Computed values

crystal; space group; system; method; remark; result
Ti₅Nb₄Al; P4/mmm; -; r²SCAN+SOC; -; DOS within ~0.2 eV of EF 1.630 states/eV per atom
Ga₄AlAs₄Sb; R3m; (112̄0)-oriented surface, 8.1 Å film; HSE06; -; theoretical electronic band gap 1.52 eV
K₂NaTiF₆; Immm; -; r²SCAN+U; -; enthalpy of formation -3.37 eV atom⁻¹
YInO₃; P6₃cm; O 1s core level; HSE06; -; EB referred to the valence-band maximum (VBM) 526.37 eV
Ca₅P₂; C2/c; -; r²SCAN+rVV10; -; "E_hull 82 meV/atom; cohesive energy 3.49 eV atom⁻¹; volumetric mass density 2.20 g/cm3"
UTeSe; Pnma; -; HSE06; -; theoretical smallest valence-to-conduction band separation at the same k-point 0.17 eV
NiGaSn; F4̄3m; -; LDA; -; frequency of the lowest Γ-point optical mode (negative values denote imaginary frequencies) 158.2 cm^-1
Ca2CuAu3Ge4; P-4m2; -; r2SCAN; -; ρλ figure of merit along the worst transport axis 17.6 ×10⁻¹⁶ Ω m²
Na3Bi2NpSe6; C2/m; -; r²SCAN+rVV10; -; largest spin magnetic moment in an atom-centered sphere 3.74 Bohr magnetons
Te₂O₅(101̄) on a BaMg₂Bi₂(0001) substrate; -; -; r²SCAN+rVV10; -; "work of separation (WoS) 3.47 J/m2; shortest distance across the interface 1.97 Å; interfacial dipole 2.45 eV"
Ba₇Nb₃O₁₅; P1; -; HSE06; -; theoretical electronic band gap 2.21 eV
TaNbSi; Fmmm; -; r2SCAN; -; "reflectivity for light of wavelength 450 nm 53 %; reflectivity for light of wavelength 550 nm 54 %; reflectivity for light of wavelength 633 nm 53 %; reflectivity for light of wavelength 650 nm 53 %"
Pd₂InSe₃; P3̄m1; -; r2SCAN; -; "ε2 at 3 eV excluding the intraband (Drude) term 10; ε2 at 5 eV excluding the intraband (Drude) term 5.9"
TlPbVCl6; P312; -; r²SCAN+U+rVV10; -; "DOS effective mass md* of the conduction band 5.7 m₀; effective density of states at the conduction band edge at room temperature 3.4e+20 cm^-3; gap to the next-higher conduction band in the same spin channel 1.22 eV; absolute energy difference between the majority- and minority-spin conduction band edges 1.27 eV; hole effective mass mh* 2.7 m₀; hole DOS effective mass 3.4 m₀"
Sr₂AuP; Fm3̄m; -; PET-OMAD-S (machine-learned potential); without LO-TO splitting; maximum zone-center phonon frequency (no LO-TO splitting) 157 cm^-1
CaAg₂Sn; Pmmn; -; r2SCAN; -; density of states at the Fermi level with spin-orbit coupling 0.23 per eV per atom
AgFe₂GaTe₄; I4̄2m; -; r²SCAN+rVV10 and PBEsol+U; -; "maximum thickness-shear electromechanical coupling coefficient k² 0.8 %; maximum effective transverse piezoelectric coefficient e31,f 0.18 C/m²; highest piezoelectric harvester figure of merit 0.3 GPa"
Ba2PtCu; R3m; -; r²SCAN+rVV10; -; "monolayer strain on release from the crystal 0.4 %; layer-to-layer distance in the crystal 8.32 Å; closest atomic contact between neighboring layers 5.00 Å"
Hf₂MnFe; Fm3̄m; -; r2SCAN; -; "wavelength at the reflectance minimum 600 nm; reflectivity at the dip wavelength 35 %"
Sc5As4S; I4/m; -; r2SCAN; -; "C_abs/V of a small sphere in water (400–700 nm) 12 μm²/μm³; C_abs/V of a small sphere in water (700–1350 nm) 5.6 μm²/μm³"
AuSbCl6; P-1; -; r²SCAN+rVV10; -; "Au 5d orbital occupancy per atom 9.6; centroid of the occupied Au 5d PDOS (E_VBM = 0) -1.96 eV; Sb 5s orbital occupancy per atom 1.3; centroid of the occupied Sb 5s PDOS (E_VBM = 0) -10.77 eV; Sb 5p orbital occupancy per atom 2.2; Cl 3p orbital occupancy per atom 5.3"
BiMn3O8; P4332; -; r²SCAN+U; -; μ_0M_s 0.61 T
gold containing dissolved platinum at 850 kelvin; -; -; r2SCAN; -; "free energy change per solute atom on segregation from the bulk to grain boundaries -0.097 eV; segregation energy at the most favorable site -0.005 eV; volume change per solute atom -2.632 Å3"
wurtzite-derived Mg₂SbN₃; -; hydrogen interstitial (Hᵢ); DD-RSH-CAM; -; "(+1/0) charge transition level above the VBM 3.28 eV; (+1/0) charge transition level below the CBM 0.04 eV"
P63/mmc MoTe2(0001) on R-3m Ba3P2O8(0001); -; -; r²SCAN+rVV10; -; "work of separation (WoS) 0.271 J/m2; shortest distance across the interface 3.52 Å; interfacial dipole 0.375 eV"
Nb(100) on a MgCN₂(011̄2) substrate; -; -; r²SCAN+rVV10; -; "shortest distance across the interface 2.14 Å; interfacial dipole 0.911 eV"
double-layer Ta₂PdS₆; -; -; r²SCAN+rVV10; this method failed a lab check: work of separation; reversible work of separation per unit interface area 0.339 J/m2
BaIrO5; P-1; -; r2SCAN; -; magnetization M 0.00 μB per atom
YIn₃S₆; P2₁/m; -; r2SCAN; without LO-TO splitting; maximum zone-center phonon frequency (no LO-TO splitting) 343 cm^-1
Cd4SnTe5; R3m; -; HSE06; -; theoretical electronic band gap 1.30 eV
Cd₃STe₂; Imm2; -; r2SCAN; -; bulk elastic modulus 46 GPa
Y₃Sc₂; R3̄m; -; PET-OMat-S (machine-learned potential); -; bulk elastic modulus 39 GPa